First-principles data

r2SCAN+rVV10 run on C3Y4 (I-43d, no. 220) finished: computed E_g = 0.7 eV
r2SCAN+rVV10 run on Cl4I2Rb2Th (I4/mmm, no. 139) finished: minimum Th–Cl interatomic distance = 2.66 Å, minimum Th–I interatomic distance = 3.09 Å, minimum Rb–I interatomic distance = 3.81 Å